{"formula": "epsilon-Cu3Sn", "sg": "Pmmn, no. 59", "xc": "PBEsol with spin–orbit coupling", "plasma energy [eV]": 7.3, "root mean square Fermi speed [×10⁶ m/s]": 1.05, "coupling weighted logarithmic mean phonon energy [meV]": 12, "coupling weighted root mean square phonon energy [meV]": 15, "lambda times mean square phonon energy [meV²]": 59, "phonon energy below which half of lambda lies [meV]": 13}
{"formula": "NaPdUS3", "sg": "Cmcm, no. 63", "xc": "DFT (r2SCAN)", "field gradient Vzz (Na) [×10²¹ V/m²]": 0.34, "field gradient's asymmetry (Na)": 0.51, "quadrupole coupling size (Na) [MHz]": 0.859, "highest NQR line (Na) [MHz]": 0.448}
{"formula": "Cs2MnV2O6Br2", "sg": "Cmm2, no. 35", "xc": "r²SCAN+U and HSE06", "highest polar longitudinal frequency [cm-1]": 1020}
{"formula": "C16H12Br2N4O", "sg": "Fdd2", "xc": "r²SCAN+rVV10", "energy above hull [meV/atom]": 347, "cohesive energy [eV/atom]": 5.03, "density [g/cm³]": 1.96}